Simulation summary

ordered CuAlSeTe0.5S0.5 [P1] / WC / computed Eg (direct): 0.943 eV
KInTe2 (potassium indium telluride) [I4/mcm] / HSE06, of the electrons alone, at long wavelengths / n_max − n_min: 0.419 / n: 2.511